Fe2MoCr3 in Amm2, No. 38; MACE-MPA-0 (machine-learned potential); unit cell volume: 149.9 Å³; number of formula units Z: 2; volume per atom: 12.49 Å³
TiHf2S6 in C2/m, No. 12; rev-vdW-DF2; unit cell volume: 376.9 Å³; number of formula units Z: 2
GaCu2Ti in P63/mmc, No. 194; HSE06; unit cell volume: 111.6 Å³; number of atoms in the cell: 8
Mg4In2Bi in Cmcm; r2SCAN; unit cell volume (28 atoms): 705.3 Å³
ReMoSe4 in Cm, No. 8; PBE+D3(BJ); unit cell volume: 234.8 Å³; number of formula units Z: 2
BiIn2NaI6 in R3, No. 146; r2SCAN; unit cell volume (hexagonal axes): 1324 Å³; number of formula units Z: 3; volume per atom: 44.12 Å³
BiLi4Se2I3 in P3m1, No. 156; r²SCAN+D4; unit cell volume (Z = 2): 585.8 Å³
Pu3AlRb2O12 in R-3m, No. 166; r2SCAN; cell volume V (hexagonal axes, 54 atoms): 887.2 Å³
α-quartz silica in P3221, No. 154; r2SCAN; cell volume V: 113.6 Å³; number of formula units Z: 3
SnSc10SiSe8 in P4/m, No. 83; PET-OMAD-S (machine-learned potential); cell volume (20 atoms): 404.9 Å³
V3TiC4 in Pm-3m, No. 221; r2SCAN; volume of the unit cell: 73.68 Å³; number of formula units Z: 1; volume per atom: 9.210 Å³
AlZn2Ti5 in I4/mmm, No. 139; r2SCAN; volume of the unit cell (Z = 2): 256.8 Å³